When triclinic LiAuI₆ [P-1, no. 2] is calculated with r2SCAN+rVV10, the conventional cell volume (8 atoms) is 329.7 Å³. We ran DFT-r2SCAN on tetragonal Nb₂Pd₂In [P4/mbm, no. 127] and found that its volume of the unit cell is 176.8 Å³, its number of formula units Z is 2 and its volume per atom is 17.68 Å³. When BaPdBiO6 [P312] is calculated with MACE-MPA-0 (machine-learned potential), the conventional cell volume is 153.6 Å³ and the number of formula units Z is 1. We ran DFT-r2SCAN on rhombohedral Ru₂Rh₄Pd [R-3m, no. 166] and found that its unit cell volume (hexagonal axes, Z = 3) is 290.2 Å³. When monoclinic PdNi₃Si₄ [Pm, no. 6] is calculated with DFT-PBEsol, the cell volume V (Z = 1) is 100.2 Å³ and the volume per atom is 12.53 Å³. We ran DFT-r2SCAN on rhombohedral Mg₂WTe₂Cl₄ [R3m, no. 160] and found that its conventional cell volume (hexagonal axes) is 665.5 Å³ and its number of formula units Z is 3. We ran DFT-PBE on hexagonal Mg₅Hg₃ [P6₃/mcm, no. 193] and found that its volume of the unit cell is 355.1 Å³, its number of formula units Z is 2 and its volume per atom is 22.19 Å³. When ScZrRuCo [F-43m] is calculated with DFT (LDA), the cell volume is 244.9 Å³, the number of atoms in the cell is 16 and the volume per atom is 15.31 Å³.